Calculated properties

Crystal	Space group	System	measured	Theory	Result
rhombohedral silver aluminum oxide (Ag4AlO2)	R-3m	-	-	isotropic Eliashberg theory in PBEsol	superconducting temperature by isotropic Eliashberg theory 0.0 K
Nb4SnB2S	P-6m2	-	-	PET-OMat, quasi-harmonic to first order (on a structure that the potential relaxed and DFT didn't)	mean linear thermal expansion at 300 K by a learned potential 6.4 10⁻⁶/K; mean linear thermal expansion from 300 to 1000 K by a learned potential 7.1 10⁻⁶/K; mean Grüneisen parameter at 300 K by a learned potential 1.38; thermal expansion along a at 300 K by a learned potential 6.0 10⁻⁶/K; thermal expansion along b at 300 K by a learned potential 6.0 10⁻⁶/K; thermal expansion along c at 300 K by a learned potential 7.4 10⁻⁶/K
antifluorite dimagnesium silicide	-	-0.8% biaxial strain in the (001) plane	unstrained Mg2Si (antifluorite, Fm-3m): band gap 0.77 eV (0 K, indirect)	HSE06	theoretical band gap 0.52 eV
trigonal InAuPtSn intermetallic	P3m1	-	-	PBEsol	resistivity at 300 K 10.2 μΩ cm
tetragonal plumbous oxide	P4/nmm	-	-	DD-r2SCANH with spin-orbit coupling	excess of the least direct gap over the band gap by DD-r2SCANH 0.69 eV
tetragonal potassium sodium calcium hydride (K2Na2Ca3H10)	I4/mmm	-	-	r²SCAN	density 1.47 g/cm³; cohesive energy 2.40 eV/atom
NiAs-type titanium monosulphide	-	-	density 4.46 g/cm³	PBE	density 4.47 g/cm³; energy above competing phases 49 meV/atom; cohesive energy 5.61 eV/atom; states at Fermi level 0.70 per eV per atom
zinc-blende aluminium antimonide	-	-	thermal conductivity 60 W/(m K) (sphalerite, 300 K)	PET-MAD-S 1.6+D3(BJ) (machine-learned potential)	mean lattice thermal conductivity at 300 K 42.64 W/(m K); mean lattice thermal conductivity at 300 K with a single isotope of each element 43.59 W/(m K)
monoclinic CuP3Si2	Cc	-	-	derived from a calculation of effective masses (r2SCAN on HSE06+D3's structure, without spin-orbit coupling)	contrast between the electrons' and the holes' directions in r2SCAN 14.3
monoclinic ordered Zn0.75Cd0.25Se	Cm	-	-	PBEsol	volume 23.8 Å³/atom
orthorhombic chromium iridium oxide (CrIrO4)	Pmmm	-	-	r²SCAN	largest atomic moment 2.00 μB; magnetisation 0.32 T; size of the spin polarisation at Fermi level 16 %; lead of parallel spins over the best other order 90 meV per magnetic atom
orthorhombic scandium tungsten oxide (Sc2WO6)	Pbcn	-	-	DD-r2SCANH with spin-orbit coupling	excess of the least direct gap over the band gap by DD-r2SCANH 0.00 eV